- Mn₄Ir₃PtSn₄ (space group No. 215): r2SCAN meta-GGA (remark: not the ground state) unit cell volume 234.3 Å³, number of formula units Z 1, volume per atom 19.52 Å³
- ScGaO3 (space group R-3c): r2SCAN meta-GGA unit cell volume (hexagonal axes) 308.3 Å³, number of atoms in the cell 30
- ZnSiBi₂ (space group No. 122): DFT (PBEsol) unit cell volume 482.4 Å³, number of formula units Z 4
- LiMg₇ (space group No. 187): DFT (PBEsol) unit cell volume (Z = 1) 176.0 Å³, volume per atom 22.00 Å³
- Sc2Ni3 (space group Cmce): SevenNet-0 (machine-learned potential) unit cell volume 306.5 Å³, number of atoms in the cell 20
- TiNbMo₃Al (space group No. 38): PET-MAD-S 1.6 (machine-learned potential) unit cell volume (12 atoms) 190.3 Å³, volume per atom 15.86 Å³
- ZnCdGa4O8 (space group C2/m): r²SCAN+D4 unit cell volume 300.4 Å³, number of atoms in the cell 28
- magnesium aluminium oxide (space group No. 63): r2SCAN meta-GGA unit cell volume 238.6 Å³, number of atoms in the cell 28
- ZrAuF₆ (space group No. 2): rVV10 unit cell volume (Z = 1) 124.0 Å³
- InAlWS₆ (space group No. 163): PET-MAD-S 1.6 (machine-learned potential) unit cell volume (18 atoms) 360.4 Å³
- PbEu₃Te₄ (space group No. 47): r²SCAN+rVV10 unit cell volume (Z = 1) 277.6 Å³
- TbSnAs (space group No. 187): MACE-MPA-0 (machine-learned potential) unit cell volume 74.23 Å³, number of atoms in the cell 3, volume per atom 24.74 Å³
- CsKCdO₂ (space group No. 12): r²SCAN+rVV10 unit cell volume (Z = 4) 424.0 Å³
- Zr2GeSiO8 (space group I-4): DFT (PBEsol) unit cell volume 242.3 Å³, number of atoms in the cell 24
- Ni3In (space group Pm-3m): r2SCAN meta-GGA unit cell volume (Z = 1) 50.60 Å³
- ZrNbIr₁₀ (space group No. 12): HSE06 hybrid DFT unit cell volume (Z = 2) 352.3 Å³
- MgPtTe₄ (space group No. 10): r²SCAN+rVV10 unit cell volume (6 atoms) 159.1 Å³
- Ni₃Sc₂S₂ (space group No. 166): r2SCAN meta-GGA unit cell volume (hexagonal axes, 21 atoms) 314.0 Å³
- orthorhombic zinc monoantimonide (space group No. 61): DFT (PBEsol) unit cell volume (16 atoms) 380.8 Å³
- ZrTa2Ge3 (space group P-6m2): r2SCAN meta-GGA unit cell volume (Z = 1) 111.5 Å³
- Sr₃CaPtO₆ (space group No. 167): DFT (PBE) unit cell volume (hexagonal axes, 66 atoms) 971.9 Å³
- half-Heusler TiIrSb: r²SCAN+rVV10 unit cell volume (Z = 4) 229.2 Å³
- KI₂ (space group No. 12): vdW-DF2 unit cell volume (Z = 4) 607.1 Å³
- AgCuCl₆ (space group No. 148): DFT (PBEsol) unit cell volume (hexagonal axes) 522.2 Å³, number of atoms in the cell 24
- KTl2Bi (space group Fm-3m): DFT (PBE) unit cell volume 546.5 Å³, number of atoms in the cell 16, volume per atom 34.15 Å³
- SrPtGaSn₂ (space group No. 42): PET-OMat-S (machine-learned potential) unit cell volume 497.8 Å³, number of formula units Z 4
- ZrO(NO2)2 (space group Imm2): r²SCAN+rVV10 unit cell volume (16 atoms) 218.2 Å³
- CuPt-ordered Ga₀.₅Al₀.₅As: HSEsol unit cell volume (hexagonal axes) 269.2 Å³, number of atoms in the cell 12
- FrRbAg2Te2 (space group C2/m): r2SCAN meta-GGA unit cell volume (Z = 2) 441.9 Å³
- AlB₃N₃P (space group No. 160): PET-OMat-S (machine-learned potential) unit cell volume (hexagonal axes, Z = 3) 205.7 Å³
- beta-quartz GeO2 (space group P6222): rigid-ion Morse (force field) unit cell volume 153.8 Å³, number of formula units Z 3
- W₂Co (space group No. 140): r2SCAN meta-GGA unit cell volume 167.6 Å³, number of atoms in the cell 12, volume per atom 13.97 Å³